DFT results

CoZnKH6 (space group P312, No. 149), constrained to the RbZnCoH6 lattice | HSE06+BSE | energy of the lowest bright exciton: 2.723 eV
PtSeSO8 (space group Cm), +0.8% biaxial strain in the (010) plane | HSE06+BSE | energy of the lowest bright exciton: 2.845 eV
NiN4H6O4 (space group C2/m, No. 12), external pressure of 2 GPa | HSE06+BSE | energy of the lowest bright exciton: 2.430 eV
IrCuK2H6 (space group P-3m1, No. 164) | HSE06+BSE | energy of the lowest bright exciton: 2.376 eV
PtN2O2 (space group R-3m, No. 166), external pressure of 3 GPa | HSE06+BSE | energy of the lowest bright exciton: 3.365 eV | refractive index at 589 nm with excitons: 2.459
PdK2H6 (space group Fm-3m, No. 225) | HSE06+BSE | energy of the lowest bright exciton: 3.799 eV | refractive index at 589 nm with excitons: 2.008